Ba6InN2 (P-6m2, hexagonal) by r2SCAN meta-GGA → root mean square Fermi velocity 2.59 10⁵ m/s
Hf2TiSb (I-4, tetragonal) by r2SCAN meta-GGA → root mean square Fermi velocity 1.49 10⁵ m/s
NbFeRh2 (P4/mmm, tetragonal) by r2SCAN meta-GGA → root mean square Fermi velocity 4.59 10⁵ m/s